V4CAs2 (Pbam)
functional: r²SCAN
arsenic 4p occupation number per atom: 3.7
DOS-weighted average of E − E_F over occupied As 4p states: -4.55 eV

tetragonal MgRu₂As₂ (I4/mmm, #139)
functional: r²SCAN
ruthenium 4d occupation number per atom: 7.6
DOS-weighted average of E − E_F over occupied Ru 4d states: -2.76 eV
arsenic 4s occupation number per atom: 1.6
DOS-weighted average of E − E_F over occupied As 4s states: -12.35 eV
arsenic 4p occupation number per atom: 3.5
DOS-weighted average of E − E_F over occupied As 4p states: -5.09 eV

orthorhombic BaAg₅Sn₇ (Imm2, #44)
functional: r²SCAN
barium 5p occupation number per atom: 6.0
DOS-weighted average of E − E_F over occupied Ba 5p states: -14.07 eV
silver 4d occupation number per atom: 9.8
DOS-weighted average of E − E_F over occupied Ag 4d states: -5.14 eV
tin 5s occupation number per atom: 1.7
DOS-weighted average of E − E_F over occupied Sn 5s states: -6.98 eV

rhombohedral Cu₃Zn₂Al₂ (R3̄m, #166)
functional: r²SCAN
copper 3d occupation number per atom: 9.8
DOS-weighted average of E − E_F over occupied Cu 3d states: -3.88 eV
zinc 3d occupation number per atom: 10
DOS-weighted average of E − E_F over occupied Zn 3d states: -7.81 eV
aluminum 3p occupation number per atom: 2.7
DOS-weighted average of E − E_F over occupied Al 3p states: -3.79 eV